| crystal | space group | case | functional | isomer shift against NpAl2 (Np) [mm/s] |
|---|---|---|---|---|
| TlNpH2Cl8 | P-1 | Mössbauer hyperfine parameters of 237Np | r2SCAN+rVV10 | -27 |
| K2Li2NpSe4 | C2/m | 237Np Mössbauer spectrum | r2SCAN+rVV10 | 0.00 |
| Na2NpPuS4 | P2/m | 237Np Mössbauer spectrum | r2SCAN meta-GGA | 21 |
| Rb3Ag2NpBr9 | P-3m1 | Mössbauer hyperfine parameters of 237Np | r2SCAN meta-GGA | 2 |
| ScIn2NpO8 | Cmmm | Mössbauer hyperfine parameters of 237Np | r2SCAN meta-GGA | -81 |
| Ac3NpO7 | Cmcm | Mössbauer hyperfine parameters of 237Np | r2SCAN meta-GGA | -35 |
| K3NpZr2S6 | C2/m | Mössbauer hyperfine parameters of 237Np | r2SCAN meta-GGA | 16 |